Simulation summary

Within r2SCAN, the (201) facet of Fe13Rh3 (P4/mmm, no. 123) is found to have a surface energy γ of 2.55 J/m2.
Within r²SCAN+rVV10, the (010) facet of InAs2Se6 (C2/c, no. 15) is found to have a surface energy γ of 0.20 J/m2.
The (110) facet of MoMnAs (F-43m, no. 216) (11.9 Å thin film) was studied in r²SCAN+rVV10 (remark: doubtful: it includes the strain energy of another functional's geometry), where its surface energy γ equals 2.21 J/m2.
The (150) facet of PrSnGe (Cmcm, no. 63) was studied in r²SCAN+rVV10, where its surface energy γ equals 0.90 J/m2.